Computed values

## V2CH (Pbcn, No. 60)
r²SCAN results
bulk modulus B0: 270 GPa

## sodium hydroxide (NaOH) (P4mm, No. 99)
r2SCAN+D3 results
ρ: 2.16 g/cm3
decomposition energy ΔEd (compound minus competing phases): 91 meV/atom
lab value: NaOH (Cmcm): density 2.03 g/cm³

## Ba2Pb(PO4)2 (R-3m)
r²SCAN results
atomic volume: 14.3 A^3/atom

## dicalcium nitride (Ca2N) (R-3m, No. 166), at 3 GPa
GGA-PBEsol results
lattice constant a: 3.494 angstrom
unit-cell parameter c: 18.30 angstrom
ρ: 2.425 g/cm3
mean nearest-neighbour (NN) spacing: 2.370 angstrom
d_min(Ca–first shell): 2.370 angstrom
longest Ca bond length in the first coordination shell: 2.370 angstrom
lab value: Ca2N (anti-CdCl2 type, R-3m) at ambient pressure: a = 3.638 Å

## SnSiO4 (I-4)
HSE06@PBE results
computed band-gap energy: 5.13 eV

## K3FeO4 (I-42m)
GGA-PBE results
enthalpy of formation: -1.42 eV per atom

## AuCuSn8 (C222, No. 21), +4.5% shear, axes [100] and [001]
PBEsol+SOC results
computed band-gap energy: 0.00 eV

## BSeBr (Pnma, No. 62), gap: HSE06, wavelength: 589, thickness: 500
an independent-particle absorption spectrum (r2SCAN, shifted to HSE06's gap) results
computed absorption onset relative to the band gap: 0.12 eV
spread in the absorption edge across light polarizations: 0.12 eV
α(589 nm): 0.00 per μm
photovoltaic efficiency limit for an absorber thickness of 500 nm: 3.5 %
Abbe's number: 9.6

## YScGa2N4 (P4mm, No. 99)
SCAN results
remark: doubtful
conduction-band effective mass: 0.33 m₀

## AlIn3Sb4 (P-43m, No. 215)
LDA results
atomic volume: 32.1 A^3/atom

## Ag2VO4 (C2/m)
DD-r2SCANH with spin-orbit coupling results
computed band-gap energy: 0.86 eV

## Cs2LiVF6 (I4/mmm, No. 139)
r2SCAN+rVV10 results
atomic volume: 15.4 A^3/atom

## cesium trifluoride (CsF3) (I4/mcm, No. 140)
r²SCAN results
magnetization M: 0.00 μB/atom

## Ru2Ir7C (P3m1, No. 156)
r²SCAN results
atomic volume: 13.2 A^3/atom

## SrAs2O6 (P-31m, No. 162)
RPBE results
computed width of the largest electronic gap close to EF: 3.702 eV
computed HOMO-LUMO gap: 3.702 eV

## PoSeS (P3m1, No. 156), gap: HSE06, wavelength: 589, thickness: 500
an independent-particle absorption spectrum (r2SCAN+rVV10, shifted to HSE06's gap) results
computed absorption onset relative to the band gap: 0.44 eV
spread in the absorption edge across light polarizations: 0.20 eV
α(589 nm): 16.66 per μm
photovoltaic efficiency limit for an absorber thickness of 500 nm: 21.9 %

## hafnium disulfide (HfS2) (Fd-3m, No. 227)
r2SCAN, with polar phonons by Feynman's polaron results
effective mass of the large electron polaron: 0.436 m₀
Fröhlich polaron mass for holes: 1.290 m₀

## TlScOF2 (P4/mmm, No. 123)
PBEsol, of the electrons alone, at long wavelengths results
refraction index: 2.139
optical anisotropy Δn: 0.136

## indium bismuthide (InBi) (P4/nmm, No. 129)
GGA-PBEsol results
magnetization M: 0.00 μB/atom

## PbYBiSe4 (P2/m, No. 10)
r2SCAN+rVV10 results
atomic volume: 29.9 A^3/atom

## KLuF4 (P21/m)
r²SCAN results
ρ: 5.94 g/cm3
decomposition energy ΔEd (compound minus competing phases): 38 meV/atom
cohesive energy per atom: 5.38 eV per atom
lab value: KLuF4 (phase not stated): density 5.2 g/cm³

## W3MoS7Te (Cm, No. 8), two-dimensional (2D) nanosheet, 2L
PBE+D3(BJ) results
cleavage energy Ecl: 0.57 J m⁻²

## LaAgSb2 (P4/nmm, No. 129)
r²SCAN results
remark: doubtful
D(E) averaged from about 0.2 eV below to about 0.2 eV above EF: 0.235 states/eV per atom

## Sr2YVO6 (P21/c, No. 14)
r²SCAN results
magnetization M: 0.00 μB/atom

## CaPb2P2 (P-3m1, No. 164), at the lattice parameters of CaCd2P2
r²SCAN results
D(E) averaged from about 0.2 eV below to about 0.2 eV above EF: 0.230 states/eV per atom

## Ti2GaN (P63/mmc)
r2SCAN+rVV10 results
atomic volume: 12.8 A^3/atom

## In2Te2BrCl (Pm, No. 6)
optB86b-vdW results
ρ: 4.87 g/cm3
decomposition energy ΔEd (compound minus competing phases): 27 meV/atom

## Mn5Se4S (R-3m, No. 166)
r2SCAN+rVV10 results
conduction-band effective mass: 1.56 m₀

## Ba2SrZr3O9 (Pmm2, No. 25)
GGA-PBEsol results
enthalpy of formation: -3.36 eV per atom

## LuAg4 (I4/m, No. 87)
GGA-PBE results
shear modulus: 30.8 GPa
Young's modulus (Y): 83 GPa

## lithium thioindate (LiInS2) (Pmc21, No. 26)
G0W0 with spin-orbit coupling results
computed band-gap energy: 3.62 eV
lab value: LiInS2 (Pna21): band gap 3.6 eV

## K2Ta2WO9 (P3m1)
r²SCAN results
atomic volume: 13.1 A^3/atom